r2SCAN+rVV10 predicts that monoclinic Sn6As5 (C2/m) has a spectral width of the indefinite-permittivity range of 0.00 eV and a mean interband ε″ (800–2500 nm) of 57.
r2SCAN meta-GGA gives Mg6Cu6Zn (P6/mmm) a spectral width of the indefinite-permittivity range of 0.00 eV and a mean interband ε″ (800–2500 nm) of 52.
r2SCAN meta-GGA gives rhombohedral LaY2Ir7Cu2 (R-3m) a spectral width of the indefinite-permittivity range of 0.00 eV and a mean interband ε″ (800–2500 nm) of 59.
r2SCAN meta-GGA gives tetragonal Hf2PdGa (P4/mmm) a spectral width of the indefinite-permittivity range of 0.00 eV and a mean interband ε″ (800–2500 nm) of 36.
r2SCAN meta-GGA gives tetragonal Ni4Rh5 (I4/mmm) a spectral width of the indefinite-permittivity range of 0.00 eV and a mean interband ε″ (800–2500 nm) of 77.
r2SCAN meta-GGA predicts that trigonal NaYCu2Sb2 (P-3m1) has a spectral width of the indefinite-permittivity range of 0.34 eV and a mean interband ε″ (800–2500 nm) of 4.3.
r2SCAN meta-GGA gives hexagonal SrLa2Ag6 (P6/mmm) a spectral width of the indefinite-permittivity range of 0.00 eV and a mean interband ε″ (800–2500 nm) of 35.
r2SCAN meta-GGA predicts that monoclinic CaIrZnSn (C2/m) has a spectral width of the indefinite-permittivity range of 0.00 eV and a mean interband ε″ (800–2500 nm) of 28.
r2SCAN meta-GGA gives tetragonal ZrNiAs2 (P4/nmm) a spectral width of the indefinite-permittivity range of 0.00 eV and a mean interband ε″ (800–2500 nm) of 47.
r2SCAN meta-GGA gives monoclinic Mg8PdSi2 (C2/m) a spectral width of the indefinite-permittivity range of 0.00 eV and a mean interband ε″ (800–2500 nm) of 39.
r2SCAN meta-GGA predicts that orthorhombic Mg4PtGa3 (Pmm2) has a spectral width of the indefinite-permittivity range of 0.00 eV and a mean interband ε″ (800–2500 nm) of 42.
r2SCAN+rVV10 gives trigonal CaTi8S16 (P-3m1) a spectral width of the indefinite-permittivity range of 0.21 eV and a mean interband ε″ (800–2500 nm) of 4.5.